Calculations on substitutional Pb on the Bi site (Pb$_{Bi}$) in Bi$_3$LaTe$_6$ (P2$_1$/m, monoclinic) (Wyck. 2e, frac. coords [0.6, 0.25, 0.15]) with r2SCAN+rVV10 with HSE06 band edges yield a transition level above valence band (0/-1) of 0.01 eV and a transition level below conduction band (0/-1) of 1.12 eV.
Calculations on a Zn vacancy (V$_{Zn}$) in InZn$_2$AgS$_4$ (I$\bar{4}$2m, tetragonal) with r2SCAN with HSE06 band edges (remark: further charges may be stable) yield a transition level above valence band (+2/0) of 0.24 eV, a transition level below conduction band (+2/0) of 1.94 eV, a transition level above valence band (0/-1) of 0.40 eV, a transition level below conduction band (0/-1) of 1.78 eV, a transition level above valence band (-1/-2) of 1.05 eV and a transition level below conduction band (-1/-2) of 1.13 eV.
Calculations on a S vacancy (V$_{S}$) in ordered AgInTe$_{1.5}$S$_{0.5}$ (C2, monoclinic) with HSE06 hybrid DFT (remark: further charges may be stable) yield a transition level above valence band (+2/0) of 0.18 eV, a transition level below conduction band (+2/0) of 0.89 eV, a transition level above valence band (0/-1) of 1.00 eV and a transition level below conduction band (0/-1) of 0.07 eV.
Calculations on a Li self-interstitial (Li$_{i}$) in BeLiP (P4/nmm, tetragonal) with HSE06 hybrid DFT yield a transition level above valence band (+1/0) of 1.75 eV and a transition level below conduction band (+1/0) of 0.02 eV.
With HSE06 hybrid DFT, we obtain for a Te antisite on the Cd site (Te$_{Cd}$) in ordered Hg$_{0.5}$Cd$_{0.5}$Te (Pmn2$_1$, orthorhombic) a transition level above valence band (+2/+1) of 0.10 eV, a transition level below conduction band (+2/+1) of 0.61 eV, a transition level above valence band (+1/0) of 0.20 eV and a transition level below conduction band (+1/0) of 0.52 eV.
Calculations on an Ag antisite on the Sr site (Ag$_{Sr}$) in AgSrSF (P4/nmm, tetragonal) with r2SCAN with HSE06 band edges (remark: The perfect crystal gains by a distortion that a defect or a carrier set off in another calculation, so it is probably unstable at 0 K, and these numbers are for the undistorted form) yield a transition level above valence band (0/-1) of 0.05 eV and a transition level below conduction band (0/-1) of 2.27 eV.
Calculations on substitutional Gd on the Y site (Gd$_{Y}$) in weberite-type TaY$_3$O$_7$ (C222$_1$, orthorhombic) (Wyck. 4a, frac. coords. -0.03 0 0) with r2SCAN with HSE06 band edges (remark: Its formation energy is below zero at every Fermi level, so either the crystal takes up this defect in bulk, or a competing phase that would limit it isn't listed; 4f levels left out) yield a transition level above valence band (0/-2) of 4.26 eV and a transition level below conduction band (0/-2) of 0.89 eV.
With r2SCAN+rVV10 with HSE06 band edges, we obtain for substitutional Li on the Hg site (Li$_{Hg}$) in HgNa$_4$P$_2$ (R$\bar{3}$m, rhombohedral) (remark: further charges may be stable) a transition level above valence band (0/-1) of 0.67 eV and a transition level below conduction band (0/-1) of 0.92 eV.
Calculations on a N antisite on the I site (N$_{I}$) in ThNI (P4/nmm, tetragonal) with DD-RSH-CAM yield a transition level above valence band (+1/0) of 1.78 eV, a transition level below conduction band (+1/0) of 2.51 eV, a transition level above valence band (0/-2) of 2.95 eV and a transition level below conduction band (0/-2) of 1.35 eV.
Calculations on a Zn vacancy (V$_{Zn}$) in GaZnCuSe$_3$ (Cm, monoclinic) with r2SCAN with HSE06 band edges (remark: further charges may be stable) yield a transition level above valence band (-1/-2) of 0.62 eV and a transition level below conduction band (-1/-2) of 0.57 eV.
With r2SCAN with HSE06 band edges, we obtain for substitutional Ge on the Ga site (Ge$_{Ga}$) in Ga$_3$Fe (P4$_2$/mnm, tetragonal) (on the 8j site with fractional coordinates 0.34, 0.34, 0.26) a transition level above valence band (+1/0) of 0.85 eV and a transition level below conduction band (+1/0) of 0.12 eV.
Calculations on interstitial Cl in LiCl·H2O (Cmcm) with r2SCAN with HSE06 band edges yield a transition level above valence band (+1/0) of 2.15 eV, a transition level below conduction band (+1/0) of 4.79 eV, a transition level above valence band (0/-1) of 3.02 eV and a transition level below conduction band (0/-1) of 3.92 eV.
Calculations on substitutional Cl on the O site (Cl$_{O}$) in orthorhombic perovskite AlScO$_3$ (Wyckoff position 4c at (0.46, 0.25, 0.62)) with HSE06 hybrid DFT (remark: further charges may be stable) yield a transition level above valence band (+1/0) of 5.96 eV and a transition level below conduction band (+1/0) of 0.61 eV.
With PBE0, we obtain for an O vacancy paired with substitutional N on the O site (V$_{O}$–N$_{O}$) in HfSiO$_4$ (I4$_1$/amd, tetragonal) a transition level above valence band (+3/+2) of 1.31 eV, a transition level above valence band (+2/+1) of 2.31 eV, a transition level above valence band (+1/-1) of 4.15 eV and a transition level above valence band (-1/-3) of 7.14 eV.
Calculations on substitutional S on the O site (S$_{O}$) in a-Hf$_{18.18}$N$_{18.18}$O$_{45.45}$Si$_{18.18}$ (avg. over sites) with HSE06 hybrid DFT (remark: this method failed its lab check in oxides; a learned potential made the glass) yield a transition level above valence band (+2/+1) of 1.63 eV, a transition level below conduction band (+2/+1) of 2.76 eV, a transition level above valence band (+1/0) of 0.71 eV and a transition level below conduction band (+1/0) of 3.68 eV.
With r2SCAN+rVV10 with HSE06 band edges, we obtain for a Cs self-interstitial (Cs$_{i}$) in CsAsSe$_2$ (Pbca, orthorhombic) (remark: further charges may be stable) a transition level above valence band (+1/0) of 1.13 eV and a transition level below conduction band (+1/0) of 0.87 eV.